Simulation summary

Q: What does r2SCAN give for calcium metatantalate (CaTa2O6) (P-3)?
A: The net magnetic moment is 0.00 μB per formula unit.

Task: estimate the r2SCAN result for Na2PdSe2 (Cmc2_1).
Answer: net magnetic moment 0.00 μB per formula unit

Q: What does r2SCAN give for Fe3O2(O2)3 (R-3m) (remark: the magnetic order is undecided)?
A: The net magnetic moment is 5.48 μB per formula unit.

Q: What does r2SCAN give for CoNi2OsRh2Pt4 (P4mm) (remark: the magnetic order is undecided)?
A: The net magnetic moment is 0.00 μB per formula unit.

Q: What does PW91 give for cobalt metastannate (CoSnO3) (R32) (remark: another spin order may be lower)?
A: The net magnetic moment is 3.02 μB per formula unit.

Q: What does HSEsol give for PbCu16Hg8Si7Te32 (P-42m)?
A: The net magnetic moment is 0.00 μB per formula unit.

Task: estimate the r²SCAN+rVV10 result for cubic cesium lead chloride (Pm-3m).
Answer: net magnetic moment 0.00 μB per formula unit

Q: What does r2SCAN give for Rh2UO6 (P4_2/mnm)?
A: The net magnetic moment is 0.00 μB per formula unit.

Q: What does r²SCAN+rVV10 give for ThGeS4 (I4_1/a)?
A: The net magnetic moment is 0.00 μB per formula unit.

Q: What does r²SCAN+rVV10 give for MgGe2Se5 (Cmcm)?
A: The net magnetic moment is 0.00 μB per formula unit.

Q: What does r²SCAN+rVV10 give for HgCd4S5 (I-4)?
A: The net magnetic moment is 0.00 μB per formula unit.

Q: What does r²SCAN+rVV10 give for Cs4HgBi2 (P-3m1)?
A: The net magnetic moment is 0.00 μB per formula unit.

Task: estimate the r²SCAN+rVV10 result for TaOS (Pmmn).
Answer: net magnetic moment 0.00 μB per formula unit

Task: estimate the HSE12 result for Cs2LiOsC6N6 (Fm-3m) (remark: another spin order may be lower).
Answer: net magnetic moment 1.00 μB per formula unit

Q: What does B3LYP give for Li5Al3B2Te10 (I-4)?
A: The net magnetic moment is 0.00 μB per formula unit.

Q: What does r²SCAN+rVV10 give for CsTl4I5 (Cmmm)?
A: The net magnetic moment is 0.00 μB per formula unit.

Task: estimate the r²SCANh result for AgGaSnS4 (I-4).
Answer: net magnetic moment 0.00 μB per formula unit

Task: estimate the r2SCAN result for GaGe6Sb (I-42m).
Answer: net magnetic moment 0.00 μB per formula unit

Q: What does HSE06 give for Rb2CdNiF6 (Fm-3m) (remark: not the ground state)?
A: The net magnetic moment is 2.0 μB per formula unit.

Q: What does RPBE give for RuCo (Pm-3m) (remark: another spin order may be lower)?
A: The net magnetic moment is 1.61 μB per formula unit.

Q: What does r2SCAN give for Ca3ZnO4 (P-1)?
A: The net magnetic moment is 0.00 μB per formula unit.

Task: estimate the r2SCAN result for GdU2O5F (Imm2).
Answer: net magnetic moment 3.00 μB per formula unit

Q: What does r2SCAN give for Zr3Pd4Si4 (Immm)?
A: The net magnetic moment is 0.00 μB per formula unit.

Q: What does r2SCAN give for ScAu2 (I4/mmm)?
A: The net magnetic moment is 0.00 μB per formula unit.